[SCAN] TaRu (space group C2/c): calculated band gap E_g = 0.00 eV
[DD-r2SCANH with spin-orbit coupling] Ba4Zr3O10 (space group I4/mmm): calculated band gap E_g = 5.66 eV
[TASK] orthorhombic Cu2CdSiSe4 (space group Pmn21): calculated band gap E_g = 1.48 eV
[r2SCAN+rVV10] CsHgPaCl6 (space group P-31c): calculated band gap E_g = 1.09 eV
[HSE06] hexagonal potassium ditelluride (K2Te2) (space group P63/mmc): calculated band gap E_g = 1.46 eV
[HSE06] cubic Fr2AuSbCl6 (space group Fm-3m): calculated band gap E_g = 0.94 eV
[r2SCAN] hexagonal Zr6RuSe2 (space group P-62m): calculated band gap E_g = 0.00 eV
[r2SCAN+rVV10] orthorhombic LiAgSnCl4 (space group Imma): calculated band gap E_g = 3.24 eV
[HISS] C8H5NiS5 (space group P21), at 6 GPa: calculated band gap E_g = 1.31 eV
[HSE06] LaTi0.75Sc0.25O3 (space group Pnma), random alloy: calculated band gap E_g = 2.05 eV
[HSE06] Zn0.5Mg0.5GeAs2 (space group I-42d), random alloy: calculated band gap E_g = 1.22 eV
[HSE06+D3] monoclinic GaBiS (space group C2/m): calculated band gap E_g = 0.74 eV